* CaTiS₃ (calcium titanium sulfide) [#62]: r2SCAN elastic constant (C11) 159 GPa, elastic constant (C12) 45.6 GPa, elastic constant (C13) 61.3 GPa, elastic constant (C22) 164 GPa, elastic constant (C23) 42.4 GPa, elastic constant (C33) 118 GPa
* Sc₇S [#63]: r2SCAN elastic constant (C11) 120 GPa, elastic constant (C12) 34.5 GPa, elastic constant (C13) 49.6 GPa, elastic constant (C22) 101 GPa, elastic constant (C23) 46.1 GPa, elastic constant (C33) 104 GPa
* MgFeSn₄ [#140]: r2SCAN elastic constant (C11) 116 GPa, elastic constant (C12) 22.6 GPa, elastic constant (C13) 29.4 GPa, elastic constant (C33) 108 GPa, elastic constant (C44) 29.5 GPa, elastic constant (C66) 42.2 GPa
* Sc6SbAs2Se3 [C2/m]: r2SCAN elastic constant (C11) 172 GPa, elastic constant (C12) 34.5 GPa, elastic constant (C13) 36.7 GPa, elastic constant (C22) 151 GPa, elastic constant (C23) 64.3 GPa, elastic constant (C33) 146 GPa
* Ba₄Pd₂CuZn [#187]: r²SCAN+rVV10 elastic constant (C11) 44.0 GPa, elastic constant (C12) 22.6 GPa, elastic constant (C13) 7.2 GPa, elastic constant (C33) 24.6 GPa, elastic constant (C44) 3.5 GPa
* YbAuAl [#62]: r2SCAN elastic constant (C11) 132 GPa, elastic constant (C12) 50.3 GPa, elastic constant (C13) 63.0 GPa, elastic constant (C22) 151 GPa, elastic constant (C23) 72.9 GPa, elastic constant (C33) 122 GPa
* SrVF₆ [#2]: r²SCAN+U elastic constant (C44) 31.1 GPa, elastic constant (C55) 32.3 GPa, elastic constant (C66) 24.9 GPa, elastic constant (C14) 3.4 GPa, elastic constant (C15) -2.3 GPa, elastic constant (C16) -1.7 GPa
* Mg₂(O₂)F₅ [#65]: r2SCAN elastic constant (C44) 23.8 GPa, elastic constant (C55) 33.5 GPa, elastic constant (C66) 8.3 GPa
* YMgIn [#194]: r2SCAN elastic constant (C11) 122 GPa, elastic constant (C12) 29.4 GPa, elastic constant (C13) 33.6 GPa, elastic constant (C33) 86.0 GPa, elastic constant (C44) 50.4 GPa
* BaCoAl₄ [#51]: r2SCAN elastic constant (C11) 126 GPa, elastic constant (C12) 43.7 GPa, elastic constant (C13) 23.5 GPa, elastic constant (C22) 130 GPa, elastic constant (C23) 35.5 GPa, elastic constant (C33) 80.2 GPa
* EuSi₂O₂N₂ [#1]: r2SCAN elastic constant (C24) 0.2 GPa, elastic constant (C25) -1.9 GPa, elastic constant (C26) 4.1 GPa, elastic constant (C34) 0.2 GPa, elastic constant (C35) -13.1 GPa, elastic constant (C36) 3.3 GPa
* BaCaInN [Cmcm]: r²SCAN+rVV10 elastic constant (C11) 67.8 GPa, elastic constant (C12) 19.5 GPa, elastic constant (C13) 22.0 GPa, elastic constant (C22) 47.6 GPa, elastic constant (C23) 36.0 GPa, elastic constant (C33) 89.4 GPa
* Mg₂Rh₅ZnB₂ [#127]: r2SCAN elastic constant (C11) 292 GPa, elastic constant (C12) 140 GPa, elastic constant (C13) 118 GPa, elastic constant (C33) 386 GPa, elastic constant (C44) 89.2 GPa, elastic constant (C66) 91.5 GPa
* Nb₂IrPd [#123]: r2SCAN elastic constant (C11) 416 GPa, elastic constant (C12) 122 GPa, elastic constant (C13) 155 GPa, elastic constant (C33) 390 GPa, elastic constant (C44) 122 GPa, elastic constant (C66) 35.5 GPa
* CaPb₂UO₆ [#14]: r2SCAN elastic constant (C44) 39.1 GPa, elastic constant (C55) 40.1 GPa, elastic constant (C66) 41.1 GPa, elastic constant (C15) 9.2 GPa, elastic constant (C25) 8.8 GPa, elastic constant (C35) 11.7 GPa
* TmPdAs [#62]: r2SCAN elastic constant (C44) 57.2 GPa, elastic constant (C55) 53.1 GPa, elastic constant (C66) 71.2 GPa
* Hf4Fe4Ge7 [I4/mmm]: r2SCAN elastic constant (C11) 279 GPa, elastic constant (C12) 79.6 GPa, elastic constant (C13) 60.6 GPa, elastic constant (C33) 305 GPa, elastic constant (C44) 74.1 GPa, elastic constant (C66) 90.8 GPa
* SrLaMnSnO₆ [#1]: r²SCAN+U elastic constant (C24) -1.9 GPa, elastic constant (C25) -2.9 GPa, elastic constant (C26) -19.2 GPa, elastic constant (C34) -6.2 GPa, elastic constant (C35) 0.9 GPa, elastic constant (C36) 1.3 GPa
* Hg₂GeSiP₄ [#82]: r2SCAN elastic constant (C16) 0.6 GPa
* Mg14NiMnO16 [Pmmm]: r²SCAN+U elastic constant (C44) 144 GPa, elastic constant (C55) 145 GPa, elastic constant (C66) 145 GPa
* Hf2TiNi4Ge4 [Immm]: r2SCAN elastic constant (C44) 90.5 GPa, elastic constant (C55) 82.6 GPa, elastic constant (C66) 112 GPa
* InTeBr [#14]: r²SCAN+rVV10 elastic constant (C11) 21.6 GPa, elastic constant (C12) 9.6 GPa, elastic constant (C13) 10.9 GPa, elastic constant (C22) 45.9 GPa, elastic constant (C23) 15.6 GPa, elastic constant (C33) 33.8 GPa
* C₁₆H₁₂Ag₂N₈ [#2]: r²SCAN+rVV10 elastic constant (C11) 24.8 GPa, elastic constant (C12) 15.3 GPa, elastic constant (C13) 17.4 GPa, elastic constant (C22) 41.3 GPa, elastic constant (C23) 13.6 GPa, elastic constant (C33) 19.4 GPa
* FeGeS [#14]: r2SCAN elastic constant (C46) -0.7 GPa
* La₂PdPtSi₄ [#38]: r2SCAN elastic constant (C44) 69.9 GPa, elastic constant (C55) 70.5 GPa, elastic constant (C66) 53.8 GPa
* YNi₄P₂ [#136]: r2SCAN elastic constant (C11) 264 GPa, elastic constant (C12) 130 GPa, elastic constant (C13) 141 GPa, elastic constant (C33) 291 GPa, elastic constant (C44) 101 GPa, elastic constant (C66) 93.3 GPa
* CaCu₈As₄ [#87]: r2SCAN elastic constant (C16) 2.4 GPa
* BaPt₄Si₄ [#87]: r2SCAN elastic constant (C16) 13.0 GPa
* Ba₂PtGa [#11]: r2SCAN elastic constant (C44) 0.7 GPa, elastic constant (C55) 11.8 GPa, elastic constant (C66) 5.8 GPa, elastic constant (C15) 2.8 GPa, elastic constant (C25) -2.3 GPa, elastic constant (C35) -1.3 GPa
* Ca₃La₂Pt₂ [#12]: r2SCAN elastic constant (C44) 14.2 GPa, elastic constant (C55) 8.1 GPa, elastic constant (C66) 18.9 GPa, elastic constant (C15) -3.5 GPa, elastic constant (C25) -2.1 GPa, elastic constant (C35) -1.9 GPa
* PdIn₂ [#225]: r2SCAN elastic constant (C11) 124 GPa, elastic constant (C12) 73.0 GPa, elastic constant (C44) 29.2 GPa
* VSiF₆ [#148]: r²SCAN+U elastic constant (C11) 73.4 GPa, elastic constant (C12) -13.7 GPa, elastic constant (C13) 30.5 GPa, elastic constant (C33) 97.0 GPa, elastic constant (C44) 63.1 GPa, elastic constant (C14) -31.1 GPa